DFT results

According to r²SCAN, CaPt3O6 [C2/m] has a unit cell volume (20 atoms) of 280.0 Å³.

According to BEEF-vdW, La3S4 [I-43d] has a unit cell volume of 681.2 Å³ and a number of atoms in the cell of 28.

At the GFN1-xTB (tight binding) level, Al$_{3}$GaInP$_{5}$ [Imm2, no. 44] shows a unit cell volume of 450.6 Å³, a number of formula units Z of 2 and a volume per atom of 22.53 Å³.

According to GGA-PBEsol, Na$_{2}$CsF$_{3}$ [Immm, no. 71] has a unit cell volume of 207.4 Å³ and a number of atoms in the cell of 12.

According to r²SCAN, La$_{4}$BiO$_{9}$S$_{3}$H [Cc, no. 9] has a unit cell volume (72 atoms) of 1258 Å³.

At the r²SCAN level, arsenopyrite-type rhodium diphosphide shows a unit cell volume of 181.2 Å³ and a number of atoms in the cell of 12.

At the rev-vdW-DF2 level, orthorhombic germanium monosulfide [Pnma, no. 62] shows a unit cell volume (Z = 4) of 167.2 Å³.

At the r2SCAN+U level, Cr$_{3}$Ga$_{2}$O$_{8}$ [R-3m, no. 166] shows a unit cell volume (hexagonal axes) of 406.0 Å³ and a number of formula units Z of 3.

According to OFR2, Cu$_{2}$BeGeSe$_{4}$ [I-4, no. 82] has a unit cell volume (16 atoms) of 319.7 Å³.

At the LDA level, Sr$_{3}$BaS$_{4}$ [P4/mmm, no. 123] shows a unit cell volume of 218.2 Å³ and a number of formula units Z of 1.

According to GGA-PBE, TiCaF$_{5}$ [C2/c, no. 15] has a unit cell volume of 431.2 Å³ and a number of formula units Z of 4.

At the r²SCAN level, potassium tetraperoxotantalate [I-42m, no. 121] shows a unit cell volume of 360.2 Å³, a number of atoms in the cell of 24 and a volume per atom of 15.01 Å³.

At the LDA level, CsCl-type ZnAu shows a unit cell volume (2 atoms) of 29.82 Å³.

At the MACE-MPA-0 (machine-learned potential) level, anatase-type zirconia shows a unit cell volume of 179.9 Å³ and a number of atoms in the cell of 12.

According to r²SCAN, V3Cr2Co [P4/mmm] has a unit cell volume (6 atoms) of 74.10 Å³ and a volume per atom of 12.35 Å³.

According to PET-MAD-S 1.6+D3(BJ) (machine-learned potential), beta-InSe [P63/mmc] has a unit cell volume of 235.5 Å³, a number of formula units Z of 4 and a volume per atom of 29.44 Å³.

At the PET-MAD-S 1.6 (machine-learned potential) level, Sc2Ga3N5 [Imm2] shows a unit cell volume (20 atoms) of 250.8 Å³.

According to MACE-MPA-0 (machine-learned potential), Cr$_{4}$W [I4/m, no. 87] has a unit cell volume (10 atoms) of 128.2 Å³.

At the SevenNet-0 (machine-learned potential) level, Sn$_{2}$Y [Cmce, no. 64] shows a unit cell volume (24 atoms) of 656.5 Å³.

At the r2SCAN+U level, RhCo$_{2}$Cu$_{3}$O$_{6}$ [C2/m, no. 12] shows a unit cell volume (Z = 2) of 251.3 Å³.

At the MACE-MPA-0 (machine-learned potential) level, CoFeAs$_{2}$ [Pmn2$_{1}$, no. 31] shows a unit cell volume (Z = 2) of 107.0 Å³ and a volume per atom of 13.38 Å³.

According to r²SCAN, ZnSnB$_{2}$O$_{6}$ [R-3, no. 148] has a unit cell volume (hexagonal axes) of 289.2 Å³ and a number of formula units Z of 3.

According to GGA-PBEsol, Sr2CuPdCl8 [Fmmm] (remark: not the ground state) has a unit cell volume (48 atoms) of 1169 Å³.

According to r²SCAN, InCo$_{2}$Nd [Pmma, no. 51] has a unit cell volume (Z = 2) of 154.8 Å³ and a volume per atom of 19.35 Å³.

According to r2SCAN+rVV10, TiGe [F-43m, no. 216] has a unit cell volume (8 atoms) of 195.4 Å³.

At the GGA-PBEsol level, SnAg$_{2}$MgSe$_{4}$ [I-42m, no. 121] shows a unit cell volume of 428.0 Å³ and a number of atoms in the cell of 16.

At the r2SCAN+SOC level, TiTa2Nb2 [C2/m] shows a unit cell volume (10 atoms) of 178.4 Å³.

According to r²SCAN, Ni3Fe5AlCr3O15N [Cm] has a unit cell volume of 564.5 Å³ and a number of atoms in the cell of 56.

According to HSE06, GaAlRu$_{3}$W [I4/mmm, no. 139] has a unit cell volume of 330.2 Å³ and a number of atoms in the cell of 24.

According to GGA-PBEsol, GaInCdSe$_{4}$ [I-4, no. 82] has a unit cell volume of 378.4 Å³ and a number of formula units Z of 2.

According to GGA-PBEsol, Bi$_{3}$PdZr$_{2}$ [P-4m2, no. 115] has a unit cell volume of 141.0 Å³ and a number of formula units Z of 1.

According to PBE+U, YCrO4 [I41/amd] has a unit cell volume (24 atoms) of 323.8 Å³ and a volume per atom of 13.49 Å³.